- GaInZnTe4 (space group I-4): r2SCAN+rVV10 shifted to the HSE06 gap ordinary index n_o at 589 nm (E ⊥ c) 3.44, index of refraction for c-polarized light (589 nm) 3.49
- Sb2P4O13 (space group C2/c): r2SCAN+rVV10 shifted to the HSE06 gap refractive index at 589 nm in a direction 47° from the a axis 1.73, n(589 nm) at 29° from c 1.78, refractive index along the b axis at 589 nm 1.81
- ThCsS3 (space group C2/m): r2SCAN+rVV10 shifted to the HSE06 gap n(589 nm) at 58° from c 2.24, refractive index at 589 nm in a direction 24° from the a axis 2.27, refractive index along the b axis at 589 nm 2.29
- PuFePbO6 (space group P-31c): r2SCAN+U shifted to the HSE06 gap ordinary index n_o at 589 nm (E ⊥ c) 3.08, index of refraction for c-polarized light (589 nm) 2.95
- RbMg4AsP2 (space group P4/mmm): r2SCAN+rVV10 shifted to the HSE06 gap ordinary index n_o at 589 nm (E ⊥ c) 2.82, index of refraction for c-polarized light (589 nm) 2.77
- FeAcTeO6 (space group P-31c): r2SCAN+U shifted to the HSE06 gap ordinary index n_o at 589 nm (E ⊥ c) 1.97, index of refraction for c-polarized light (589 nm) 1.92
- Na4AgBr5 (space group R-3m): r2SCAN+rVV10 shifted to the HSE06 gap ordinary index n_o at 589 nm (E ⊥ c) 1.81, index of refraction for c-polarized light (589 nm) 1.80
- LiNiCO7S (space group P21): r2SCAN+U shifted to the HSE06 gap refractive index along the b axis at 589 nm 1.66, RI at 589 nm (almost normal to the bc plane) 2.10, n(589 nm) at 8° from c 2.95
- CoP2O7 (space group P21): r2SCAN+U shifted to the HSE06 gap index of refraction n for 589 nm light 2.60
- Pb6(Te2O6)(TeO3)2Br4 (space group C2/m): r2SCAN shifted to the HSE06 gap n(589 nm) at 32° from c 2.22, refractive index along the b axis at 589 nm 2.34, refractive index at 589 nm in a direction 48° from the a axis 2.35
- GaTcLi2H6 (space group Cm): r2SCAN shifted to the HSE06 gap refractive index along the b axis at 589 nm 2.01, RI at 589 nm (almost normal to the bc plane) 2.03, n(589 nm) at 3° from c 2.71
- Sr4SbAsI2 (space group P2/m): r2SCAN+rVV10 shifted to the HSE06 gap refractive index at 589 nm normal to the ab plane 2.73, refractive index along the b axis at 589 nm 2.86, refractive index along the a axis at 589 nm 2.95
- NpTeO6 (space group R-3): r2SCAN shifted to the HSE06 gap ordinary index n_o at 589 nm (E ⊥ c) 2.27, index of refraction for c-polarized light (589 nm) 2.28
- BiFrSe2 (space group R-3m): r2SCAN shifted to the HSE06 gap + SOC ordinary index n_o at 589 nm (E ⊥ c) 3.95, index of refraction for c-polarized light (589 nm) 3.42
- FeHoTeO6 (space group P-31c): r2SCAN+U shifted to the HSE06 gap ordinary index n_o at 589 nm (E ⊥ c) 2.02, index of refraction for c-polarized light (589 nm) 1.93
- AcCe2Na3Te6 (space group C2/m): r2SCAN+rVV10 shifted to the HSE06 gap refractive index at 589 nm normal to the ab plane 2.42, refractive index along the b axis at 589 nm 2.55, refractive index along the a axis at 589 nm 2.55
- PuFeBaO6 (space group P-31c): r2SCAN+U shifted to the HSE06 gap ordinary index n_o at 589 nm (E ⊥ c) 2.42, index of refraction for c-polarized light (589 nm) 2.14
- PtPS (space group Pbcn): r2SCAN+rVV10 shifted to the HSE06 gap refractive index along the a axis at 589 nm 3.14, refractive index along the b axis at 589 nm 3.62, index of refraction for c-polarized light (589 nm) 3.60
- monoclinic K3FeC6N6 (space group P21/c): r2SCAN shifted to the HSE06 gap refractive index along the b axis at 589 nm 1.62, n(589 nm) at 32° from c 1.63, refractive index at 589 nm in a direction 49° from the a axis 1.63; vs expt.: refractive index = 1.5689 (monoclinic, anisotropic crystal)
- FrBrF2 (space group R-3m): r2SCAN shifted to the HSE06 gap ordinary index n_o at 589 nm (E ⊥ c) 1.45, index of refraction for c-polarized light (589 nm) 1.73
- C16H6N4O4 (space group P21): r2SCAN+rVV10 shifted to the HSE06 gap refractive index at 589 nm in a direction 22° from the a axis 1.77, n(589 nm) at 20° from c 2.93, refractive index along the b axis at 589 nm 3.47
- AuK2As (space group Cmcm): r2SCAN+rVV10 shifted to the HSE06 gap refractive index along the a axis at 589 nm 2.68, refractive index along the b axis at 589 nm 3.62, index of refraction for c-polarized light (589 nm) 3.94
- TlGeClF2 (space group P21/m): r2SCAN+rVV10 shifted to the HSE06 gap refractive index (589 nm, nearly ⊥ ab plane) 1.89, refractive index along the b axis at 589 nm 1.94, refractive index at 589 nm in a direction 7° from the a axis 2.13
- Li3Y2PuSe6 (space group C2/m): r2SCAN shifted to the HSE06 gap refractive index (589 nm, nearly ⊥ ab plane) 2.37, refractive index at 589 nm in a direction 16° from the a axis 2.54, 589 nm refractive index along an indicatrix axis inclined at 16° to b 2.54
- K6H4S (space group Cmcm): r2SCAN+rVV10 shifted to the HSE06 gap refractive index along the a axis at 589 nm 1.70, refractive index along the b axis at 589 nm 1.74, index of refraction for c-polarized light (589 nm) 1.72
- BiPbKSe3 (space group P21/m): r2SCAN+rVV10 shifted to the HSE06 gap refractive index at 589 nm in a direction 31° from the a axis 3.76, refractive index along the b axis at 589 nm 4.35, n(589 nm) at 34° from c 4.39
- CaBaTe2 (space group R-3m): r2SCAN+rVV10 shifted to the HSE06 gap ordinary index n_o at 589 nm (E ⊥ c) 2.58, index of refraction for c-polarized light (589 nm) 2.61
- RhBaF5 (space group P212121): r2SCAN shifted to the HSE06 gap refractive index along the a axis at 589 nm 1.71, refractive index along the b axis at 589 nm 1.69, index of refraction for c-polarized light (589 nm) 1.73
- LaEu2TaO6 (space group C2/m): r2SCAN shifted to the HSE06 gap n(589 nm) at 13° from c 2.42, refractive index along the b axis at 589 nm 2.46, refractive index at 589 nm in a direction 20° from the a axis 2.50
- IrGaSr2O6 (space group P21/c): r2SCAN shifted to the HSE06 gap refractive index at 589 nm normal to the ab plane 1.17, refractive index at 589 nm in a direction 28° from the a axis 1.88, 589 nm refractive index along an indicatrix axis inclined at 28° to b 2.02
- C9H4Ag2N2O3 (space group C2/c): r2SCAN+rVV10 shifted to the HSE06 gap refractive index at 589 nm normal to the ab plane 1.86, refractive index along the b axis at 589 nm 2.08, refractive index along the a axis at 589 nm 2.32
- C15H9F3O2 (space group P21): r2SCAN+rVV10 shifted to the HSE06 gap refractive index at 589 nm in a direction 10° from the a axis 1.62, refractive index along the b axis at 589 nm 1.92, n(589 nm) at 14° from c 1.93